First-principles data

When V substituting for Cd (site 3 of 4) in Cd4Hg3Te7 (C2) (1 in 8) is calculated with LDA (remark: doubtful: the moment doesn't fit the electron count, so bands are partly filled on this k-mesh), the total magnetization of the cell is 2.833 μ_B and the largest atomic spin magnetic moment is 2.833 μ_B. When rhenium incorporated on the molybdenum sublattice (Re(Mo)) (site 2 of 4) in a sheet of TiMo4S8Se2 (substitution level 1/8) is calculated with PBEsol (remark: doubtful), the total magnetization of the cell is 0.331 μ_B and the largest atomic spin magnetic moment is 0.057 μ_B. We ran WC on the neutral calcium vacancy (V(Ca)) in RbKCaH4 (I4mm, no. 107) (calculated in a cell of 35 atoms) and found that its total magnetization of the cell is 2 μ_B and its largest atomic spin magnetic moment is 0.196 μ_B. When silver incorporated on the mercury sublattice (Ag(Hg)) in Mg3HgSe4 (Pmn2_1, no. 31) (substitution level 1/4) is calculated with rSCAN, the total magnetization of the cell is 0.990 μ_B and the largest atomic spin magnetic moment is 0.168 μ_B. We ran r²SCAN on antimony incorporated on the tungsten sublattice (Sb(W)) in scheelite-type CaWO4 (dopant: Sb, 25%) and found that its total magnetization of the cell is 1 μ_B and its largest atomic spin magnetic moment is 0.239 μ_B. When copper incorporated on the zinc sublattice (Cu(Zn)) (site 3 of 3) in CdZn6O7 (Imm2, no. 44) (substitution level 1/12) is calculated with r²SCAN, the total magnetization of the cell is 1 μ_B and the largest atomic spin magnetic moment is 0.659 μ_B. When As substituting for Se in antifluorite Na2Se (Fm-3m) (1 in 8) is calculated with LDA, the total magnetization of the cell is 1 μ_B and the largest atomic spin magnetic moment is 0.259 μ_B. When copper incorporated on the iron sublattice (Cu(Fe)) in pyrite-type FeF2 (substitution level 1/16) is calculated with r²SCAN, the total magnetization of the cell is 61 μ_B and the largest atomic spin magnetic moment is 3.642 μ_B. When Sn substituting for V in CsVCl6 (F-43m) (1 in 4) is calculated with SCAN (remark: doubtful: the moment doesn't fit the electron count, so bands are partly filled on this k-mesh), the total magnetization of the cell is 0.616 μ_B and the largest atomic spin magnetic moment is 0.057 μ_B. When Rh substituting for Ta in wolframite-type GaTaO4 (P2/c) (1 in 4) is calculated with PBEsol+SOC, the total magnetization of the cell is 1.973 μ_B, the largest atomic spin magnetic moment is 0.897 μ_B and the highest atom-resolved orbital moment mL in absolute value is 0.043 μ_B. We ran ωB97X on selenium incorporated on the iodine sublattice (Se(I)) (next to 2 Ga, 3 K and 1 Na) in K2NaGaI4 (P2/m, no. 10) (dopant: Se, 6.25%) and found that its total magnetization of the cell is 1 μ_B. We ran r2SCAN+rVV10 on lead incorporated on the niobium sublattice (Pb(Nb)) in InNbO4 (P2/c, no. 13) (substitution level 1/4) and found that its total magnetization of the cell is 1 μ_B and its largest atomic spin magnetic moment is 0.133 μ_B. We ran r2SCAN+rVV10 on a neutral Se vacancy in Mo3VS6Se2 (P-6m2) (36-atom cell) and found that its total magnetization of the cell is 4.988 μ_B and its largest atomic spin magnetic moment is 1.698 μ_B. When the neutral lutetium self-interstitial (Lu(i)) in LuF3 (Pm-3m, no. 221) (calculated in a cell of 32 atoms) is calculated with r2SCAN+D3(BJ)-ATM, the total magnetization of the cell is 1 μ_B. We ran PBEsol on the neutral fluorine vacancy (V(F)) in SrSnF6 (P312, no. 149) (calculated in a cell of 24 atoms) and found that its total magnetization of the cell is 1 μ_B and its largest atomic spin magnetic moment is 0.153 μ_B. We ran PBEsol on bromine incorporated on the chlorine sublattice (Br(Cl)) in Cu2Te2O5Cl2 (P-4, no. 81) (substitution level 1/8) (remark: not the ground state) and found that its total magnetization of the cell is 8 μ_B and its largest atomic spin magnetic moment is 0.581 μ_B.